Calculated properties

tetragonal MnFe (P4/mmm, no. 123) was studied in MEAM (force field), where its conventional cell volume (2 atoms) equals 24.17 Å³ and its volume per atom equals 12.08 Å³.
tetragonal FrBaSb (P4/nmm, no. 129) was studied in r2SCAN+rVV10, where its conventional cell volume equals 313.7 Å³ and its number of formula units Z equals 2.
monoclinic La2Zr2O7 (P2_1, no. 4) was studied in SevenNet-0 (machine-learned potential), where its conventional cell volume equals 649.6 Å³ and its number of atoms in the cell equals 44.
PdInO2 (R-3m) was studied in HSE, where its conventional cell volume (hexagonal axes) equals 167.4 Å³, its number of atoms in the cell equals 12 and its volume per atom equals 13.95 Å³.
Within GGA-PBEsol, tetragonal Y4AuAl3 (P4/mmm, no. 123) is found to have a conventional cell volume (Z = 1) of 181.4 Å³ and a volume per atom of 22.68 Å³.
Within GGA-PBE, CoCu3 (P-6m2) is found to have a conventional cell volume (Z = 1) of 46.52 Å³.
Within GGA-PBEsol, FePt4Pd4 (I4/mmm) is found to have a conventional cell volume (18 atoms) of 260.7 Å³.
CdZnS2 (P3m1) was studied in MACE-MPA-0 (machine-learned potential), where its conventional cell volume equals 92.53 Å³ and its number of formula units Z equals 1.